Computed values

Crystal & Space group & System & Method & Volume [Å³/atom] \\
\hline
Sc$_2$TaMn & Imm2, No. 44 & - & DFT-r2SCAN & 18.5 \\
Ta2Ni3Pt4 & C2/m & - & DFT-r2SCAN & 14.1 \\
Sc$_4$IrNi$_2$Zn & R$\bar{3}$m, No. 166 & - & MACE-MPA-0 (machine-learned potential) & 16.9 \\
LaAg5F8 & I-4m2 & - & DFT-r2SCAN & 15.3 \\
Sn$_3$Pb$_3$Si$_4$Ge$_2$ & Cm, No. 8 & - & MACE-MPA-0 (machine-learned potential) & 29.1 \\
BaAsF & Cmcm & +2% biaxial strain in the (001) plane & DFT-HSE06 & 25.1 \\
NiInO$_3$ & R3c, No. 161 & - & r2SCAN+U & 10.6 \\
LaRhPt & Imma, No. 74 & - & DFT-r2SCAN & 19.3 \\